Calculated properties

formula  space group  method  remark  result
Ba₃Al₂Te₆  R3̄c  DFT-HSE06  -  cell volume (hexagonal axes) 2665 Å³; number of formula units Z 6
YHf₂TaO₈  I4̄  DFT-PBEsol  -  unit cell volume 271.8 Å³; number of formula units Z 2
Hf₂SnSiO₈  I4̄m2  MACE-MPA-0 (machine-learned potential)  -  cell volume V 294.6 Å³; number of formula units Z 2
Al₄AsP₃  P4̄3m  DFT-PBE  -  cell volume 171.9 Å³; number of atoms in the cell 8; volume per atom 21.49 Å³
Cd₃Zn₄S₄Se₃  R3m  Stillinger-Weber (force field)  -  cell volume (hexagonal axes) 971.0 Å³; number of atoms in the cell 42
Ni2AsSb  P-6m2  DFT-PBE  -  unit cell volume 65.71 Å³; number of formula units Z 1; volume per atom 16.43 Å³
Ca₈AgAu₃  P422  PET-MAD-S 1.6 (machine-learned potential)  -  volume of the conventional unit cell 357.6 Å³; number of formula units Z 1
Zr4Ir7As6  Im-3m  DFT-PBE  -  volume of the unit cell 567.1 Å³; number of formula units Z 2
Ca₂Cu₁₂Al₅  R3̄m  DFT-r2SCAN  -  unit cell volume (hexagonal axes, Z = 3) 825.4 Å³; volume per atom 14.48 Å³
SrLaAg2Ga2  P-3m1  DFT-PBEsol  -  unit-cell volume 144.0 Å³; number of atoms in the cell 6
SnPt3Te8  P2/m  DFT-PBEsol  doubtful: it relaxed to a cell whose proportions differ from the given one's by over 8%  unit cell volume 308.6 Å³; number of atoms in the cell 12
YHfRe₄  P6₃mc  DFT-r2SCAN  -  conventional cell volume (Z = 2) 213.8 Å³
Zn2HfTiN4  P2/m  DFT-HSE06  -  unit cell volume (8 atoms) 83.82 Å³; volume per atom 10.48 Å³
Sc₃Co  P6₃/mmc  DFT-HSE06  doubtful: it relaxed to a cell whose proportions differ from the given one's by over 8%  unit cell volume 161.4 Å³; number of atoms in the cell 8
YCdNS  R3̄m  rVV10  -  volume of the conventional unit cell (hexagonal axes, Z = 6) 480.3 Å³
CuAuSn8  C222  DFT-PBEsol  -  unit cell volume (Z = 2) 482.1 Å³; volume per atom 24.11 Å³